Computed values

At the vdW-DF3-opt1 level, Ag3NbS2TeSe (No. 8) shows a formation energy per atom of -0.39 eV atom⁻¹.
According to r2SCAN + SOC, valence-band holes in Ca3In2P4 (No. 58) has a S at carrier concentration 1e+18 cm⁻³ and T = 300 K of 381 μV/K, a S at carrier concentration 1e+19 cm⁻³ and T = 300 K of 195 μV/K, a S at carrier concentration 1e+20 cm⁻³ and T = 300 K of 75 μV/K and a S at carrier concentration 1e+21 cm⁻³ and T = 300 K of 37 μV/K.
According to r²SCAN, SrCd2Ge2 (I4/mmm) has a real part ε_1 of the complex permittivity for 633 nm light of 5.0 and an ε_2 at 633 nm of 18.
According to HSE06, NaBa3Ta2O9 (No. 164) (under +5.4% shear between [1-100] and [11-20]) has a calculated bandgap energy of 0.00 eV.
According to MN15-L, CaCuFeGe2 (No. 119) (+1.2% biaxial strain parallel to (001)) (remark: not the ground state) has a mean density of states in a window of roughly ±0.2 eV centred on E_F of 0.422 states/eV per atom, a spin polarization P close to the Fermi level of -32.38 % and a largest local magnetic moment (spin contribution) of 3.086 μB.
At the PET-OMat-S (machine-learned potential) level, SbNi8CuSn2 (No. 156) shows a cell volume per atom of 13.1 Å^3/atom.
According to r2SCAN+rVV10 shifted to the HSE06 gap, C5H9NS2 (No. 2) has a 589 nm refractive index for polarization 20° off the c-axis of 1.65, a refractive index at 589 nm for light polarized at 41° to b of 1.84 and a refractive index at 589 nm for light polarized at 54° to b of 2.01.
According to r²SCAN, MnHf2S4 (No. 12) has a Mn-site μ_spin magnitude (incl. SOC) of 4.02 μB.
According to r2SCAN+rVV10, ilmenite-type TlSbO3 (calculated at 300 K) has a lattice heat conductivity of 3.4 W/(m K), a lattice thermal conductivity κ_l in the absence of isotopic disorder of 3.5 W/(m K), a lattice thermal conductivity κ_L for 100 nm grains of 2.8 W/(m K), a thermal diffusivity α (lattice only) of 1.8 mm²/s, a C_V of 1.88 MJ/(m³ K) and a heat-capacity-weighted anharmonic phonon linewidth as a percentage of frequency of 1.5.
At the r²SCAN level, NaHg2O2I (No. 180) shows a square root of the 1D mean-square displacement of O at 0 K of 6.3 pm, a square root of the 1D mean-square displacement of O at 300 K of 13.7 pm, a square root of the 1D mean-square displacement of Na at 0 K of 7.3 pm, a square root of the 1D mean-square displacement of Na at 300 K of 15.8 pm, a square root of the 1D mean-square displacement of I at 0 K of 4.8 pm and a square root of the 1D mean-square displacement of I at 300 K of 14.7 pm.
According to HSE06, Pb3Ho2Sn3S12 (No. 26) (remark: 4f levels left out) has a calculated bandgap energy of 1.39 eV.
At the r2SCAN+rVV10 level, LiTl2SrBr5 (No. 36) shows an electron effective mass m_n* (density of states) of 0.48 m_0, a N_C (300 K) of 8.2e+18 cm^-3, an E_CB2 − E_CB1 of 0.45 eV, an effective mass of a hole (m*_h) of 0.86 m_0, a density-of-states mass m_d* for holes of 1.6 m_0 and an effective density of states in the valence band at 300 K of 5.1e+19 cm^-3.
According to LDA, Li3POSe3 (No. 8) has a hole effective mass (harmonic mean over directions) of 0.936 m_0.
According to r²SCAN, NiUS3 (No. 62) has a B/G ratio of 2.08, a longitudinal elastic wave velocity (v_l) of 4.30 km s⁻¹, a shear sound velocity of 2.32 km s⁻¹, an average speed of sound of 2.59 km s⁻¹, a Debye temperature of 291 K and a minimal lattice thermal conductivity (k_min) of 0.71 W/(m K).
According to r²SCAN, the (11-1) face of LiSr2Al(CN2)4 (No. 15) (terminated by 2 Sr over N, from the bulk band edges) has a surface IP of 5.08 eV.
According to HSE06, Ba3SrCu4O6 (P1) has a cell volume per atom of 20.6 Å^3/atom.
According to r²SCAN, Os-189 Moessbauer spectrometry of double perovskite Ba2NiOsO6 has an Os isomer shift relative to a ¹⁸⁹Ir source of -0.67 mm/s and a nuclear quadrupole coupling constant of osmium of 0.00 mm/s.
According to r2SCAN with HSE06 band edges, the point defect Ta_i in hexagonal perovskite Ba5Ta4O15 (at the allowed chemical potentials that minimize its formation energy) (remark: further charges may be stable) has a formation energy with the Fermi level at midgap of -4.91 eV.
At the r2SCAN+rVV10 level, Sr2Y3Te6 (No. 12) shows a plasma frequency of 2.51 eV, an rms electron group velocity at E_F of 5.36 ×10⁵ m/s, a resistivity–mean free path product (ρλ) of 42.9 ×10⁻¹⁶ Ω m², a smallest principal plasma frequency of 2.19 eV, a max. plasma freq. of 2.68 eV and a ρ × λ (best axis) of 38.7 ×10⁻¹⁶ Ω m².
According to r2SCAN + SOC, CdS (P63mc) has an intrinsic carrier concentration at 900 K of 1.9e+15 cm^-3.
According to r2SCAN+rVV10 with HSE06 band edges, an I4/mcm Pt3Ge(112) contact to F-43m YPtSb(110) (remark: this method failed a lab check: a barrier's change between two metals on one substrate) has an n-SBH of 0.704 eV and a p-SBH of -0.0612 eV.
According to HISS, CsHPo (No. 38) has a calculated bandgap energy of 0.00 eV.
At the r²SCAN level, Fe2Ni2Ir (No. 5) shows a net magnetization of 1.60 μB/atom.
At the r2SCAN+rVV10 level, the neutral point defect V_Zn in Ba3Zn2As4 (No. 12) (Zn-rich) shows a formation energy without structural relaxation of 2.12 eV and a Δμ_tot of 0.0 μB.